DFT results

Within PBEsol, the (100) surface of CeNi2Si2 [I4/mmm] (4.0 Å film) is found to have a work function of 4.07 eV.
Sr2NI(10-11) on an AgAlS2(110) substrate was studied in r2SCAN+rVV10 with HSE06 band edges, where its valence offset (film less substrate) equals 1.88 eV and its conduction offset (film less substrate) equals 1.49 eV.